* hexagonal pentatantalum trisilicide: DFT-PBE conventional cell volume 259.0 Å³, number of formula units Z 2, volume per atom 16.19 Å³
* Ho3Mn2Cu7 (space group R-3m): revTPSS cell volume V (hexagonal axes, 36 atoms) 552.2 Å³, volume per atom 15.34 Å³
* cubic zirconium trialuminide: HISS cell volume V 67.77 Å³, number of formula units Z 1
* FeNiB2 (space group Amm2, orthorhombic): DFT-PBE cell volume 64.12 Å³, number of formula units Z 2, volume per atom 8.015 Å³
* molybdenum monophosphide (space group P63/mmc, hexagonal): DFT-HSE06 cell volume (Z = 2) 56.45 Å³
* TaMoN2 (space group P-6): PW91 volume of the unit cell 135.8 Å³, number of formula units Z 3
* Sr2CaRuS6 (space group I4/m): SevenNet-0 (machine-learned potential) cell volume 452.5 Å³, number of formula units Z 2
* Ac2MgO4 (space group I4/mmm): DFT-r2SCAN unit cell volume 822.6 Å³, number of atoms in the cell 56
* GaVF3 (space group Imma, orthorhombic): r²SCAN+U volume of the conventional unit cell (Z = 4) 278.2 Å³, volume per atom 13.91 Å³
* TaPtAs2I2 (space group Pm, monoclinic): PBE+D3(BJ) cell volume 149.5 Å³, number of formula units Z 1
* RbPt4Si4 (space group I4/m, tetragonal): DFT-r2SCAN unit-cell volume 330.8 Å³, number of atoms in the cell 18
* Cu(N2)(PF6) (space group P213, cubic): r²SCAN+rVV10 cell volume 620.8 Å³, number of formula units Z 4
* Ir2CuNi (space group I-4m2, tetragonal): DFT-HSE06 volume of the unit cell 100.7 Å³, number of formula units Z 2
* FeNi2 (space group Fd-3m, cubic): DFT-PBE volume of the unit cell (Z = 8) 281.7 Å³, volume per atom 11.74 Å³
* Ti6VO12 (space group R-3, rhombohedral): DFT-r2SCAN unit cell volume (hexagonal axes) 568.9 Å³, number of formula units Z 3, volume per atom 9.980 Å³
* TiTaMoRu (space group P4mm, tetragonal): DFT-r2SCAN cell volume V 62.56 Å³, number of atoms in the cell 4